Simulation summary

PW91 run on AlY2InN4 (space group P3m1) finished: cell volume V = 128.0 Å³, number of formula units Z = 1
r2SCAN run on GaTaSc (space group P4/nmm) finished: conventional cell volume (6 atoms) = 116.0 Å³
r2SCAN run on GaBa2O3 (space group P21) finished: conventional cell volume = 478.6 Å³, number of atoms in the cell = 24
rev-vdW-DF2 run on In2STe2 (space group P2/m) finished: cell volume = 281.1 Å³, number of atoms in the cell = 10, volume per atom = 28.11 Å³
r2SCAN run on Zr2InN (space group Cmcm) finished: unit cell volume = 275.7 Å³, number of atoms in the cell = 16
PBEsol run on indium bismuthide (space group Immm) finished: cell volume V (Z = 2) = 116.0 Å³, volume per atom = 29.00 Å³
r2SCAN run on Ta3Si4 (space group I4/mmm) finished: unit-cell volume (Z = 2) = 211.7 Å³
PW91 run on NiFe2 (space group Fd-3m) finished: unit cell volume (24 atoms) = 283.9 Å³
rev-vdW-DF2 run on Sn6AuNi5 (space group R-3) finished: unit cell volume (hexagonal axes, 36 atoms) = 652.8 Å³, volume per atom = 18.13 Å³
SevenNet-l3i5 (machine-learned potential) run on LiInSnO4 (space group Pmc21) finished: unit-cell volume (14 atoms) = 176.6 Å³
SevenNet-0+D3(BJ) (machine-learned potential) run on La2Pb2SO3Cl2 (space group Pm) finished: unit-cell volume = 229.2 Å³, number of atoms in the cell = 10, volume per atom = 22.92 Å³
OFR2 run on Heusler SnTiRu2 finished: volume of the unit cell = 241.9 Å³, number of atoms in the cell = 16
r2SCAN run on SnSc2Se4 (space group C2/m) finished: unit-cell volume = 371.7 Å³, number of formula units Z = 2
HISS run on Sb2Te2Se (space group Immm) finished: unit cell volume = 310.5 Å³, number of formula units Z = 2
HSE06 run on barium hexafluorotitanate (space group Fm-3m) finished: unit cell volume = 712.0 Å³, number of atoms in the cell = 32
PET-OMat-S (machine-learned potential) run on IrBa (space group P63/mmc) finished: unit-cell volume (Z = 2) = 124.0 Å³
SevenNet-0 (machine-learned potential) run on Co4Ru5 (space group I4/mmm) finished: unit-cell volume (Z = 2) = 226.9 Å³
r2SCAN run on GaZnAgTe3 (space group C2221) finished: cell volume V (Z = 4) = 718.8 Å³
r2SCAN run on Ba3O5C (space group I4/mcm) finished: cell volume V = 554.8 Å³, number of atoms in the cell = 36
WC run on β-titanium finished: unit cell volume = 33.31 Å³, number of atoms in the cell = 2
r2SCAN run on MgLi6SiH4 (space group I4/mmm) finished: unit cell volume (Z = 2) = 261.6 Å³, volume per atom = 10.90 Å³
AM05 run on PtBaNa2O4 (space group I-4m2) finished: unit cell volume = 247.9 Å³, number of atoms in the cell = 16
PET-OMat-S (machine-learned potential) run on AlAuS2 (space group P3m1) finished: conventional cell volume = 74.17 Å³, number of formula units Z = 1, volume per atom = 18.54 Å³
SevenNet-l3i5 (machine-learned potential) run on ScYSi2O7 (space group C2) finished: conventional cell volume = 275.3 Å³, number of formula units Z = 2, volume per atom = 12.51 Å³